First-principles data

PET-OMat-S (machine-learned potential) run on TaCoCu [Imma] finished: unit cell volume = 158.3 Å³, number of atoms in the cell = 12, volume per atom = 13.19 Å³
GGA-PBEsol run on W finished: conventional cell volume = 31.40 Å³, number of atoms in the cell = 2
r²SCAN run on MgH₂ [Pa3̄, no. 205] finished: unit cell volume = 109.7 Å³, number of formula units Z = 4
GGA-PBEsol run on W₆Ti₃Hf₅ [Pm, no. 6] finished: unit cell volume = 242.3 Å³, number of formula units Z = 1, volume per atom = 17.31 Å³
LDA run on GaPd₂ [P6̄2m, no. 189] finished: cell volume V = 126.1 Å³, number of formula units Z = 3
GGA-PBEsol run on Sr₃Si₅ [P6̄2m, no. 189] finished: volume of the conventional unit cell (Z = 1) = 196.2 Å³
MACE-MPA-0 (machine-learned potential) run on ordered SrS₀.₂Se₀.₈ [I4/mmm, no. 139] finished: cell volume V (20 atoms) = 612.0 Å³
r²SCAN run on Sc₂LaNO₂ [P3̄m1, no. 164] finished: unit-cell volume (Z = 1) = 77.41 Å³
r²SCAN run on Zr3Ni4Ge4 [Immm] finished: unit cell volume (22 atoms) = 329.4 Å³
r²SCAN run on FeHf₃ [Cmcm, no. 63] (remark: doubtful) finished: unit cell volume = 304.8 Å³, number of formula units Z = 4
r²SCAN run on Ga₆N₅P [P31m, no. 157] finished: cell volume V = 151.3 Å³, number of atoms in the cell = 12
GGA-PBE run on MgCd3 [Pm-3m] finished: volume of the unit cell = 90.59 Å³, number of formula units Z = 1
rigid-ion Morse (force field) run on Li₂O [Fm3̄m, no. 225] finished: volume of the unit cell (Z = 4) = 98.82 Å³
r²SCAN run on SbBO₃ [P2₁/c, no. 14] finished: unit cell volume = 281.8 Å³, number of formula units Z = 4
r2SCAN+rVV10 run on BaLa2O4 [I-42d] finished: volume of the unit cell = 456.7 Å³, number of formula units Z = 4
SOGGA11 run on Ta₄Ti₃ZrGe₄ [Amm2, no. 38] finished: volume of the conventional unit cell = 437.0 Å³, number of formula units Z = 2
r²SCAN run on Cu₂LaTlF₈ [I422, no. 97] finished: unit cell volume = 372.5 Å³, number of formula units Z = 2
HSE06 run on RbKCs₂Se₂ [P4̄m2, no. 115] finished: unit-cell volume = 276.5 Å³, number of formula units Z = 1
SevenNet-l3i5+D3(BJ) (machine-learned potential) run on F [R3̄m, no. 166] finished: cell volume (hexagonal axes, 6 atoms) = 98.44 Å³
r²SCAN run on Ba2BiI [R-3m] finished: unit-cell volume (hexagonal axes, 12 atoms) = 569.6 Å³, volume per atom = 47.47 Å³
rev-vdW-DF2 run on hexagonal Ge₂Sb₂Te₅ [P3̄m1, no. 164] finished: conventional cell volume (Z = 1) = 271.3 Å³, volume per atom = 30.14 Å³
SevenNet-0 (machine-learned potential) run on WMo₇Ta [Imm2, no. 44] finished: conventional cell volume (18 atoms) = 292.4 Å³
rVV10 run on MoHfSe₄ [C2/m, no. 12] finished: cell volume = 280.0 Å³, number of formula units Z = 2, volume per atom = 23.33 Å³
MACE-MPA-0 (machine-learned potential) run on NbYLa₂O₇ [Ama2, no. 40] finished: unit cell volume = 643.1 Å³, number of atoms in the cell = 44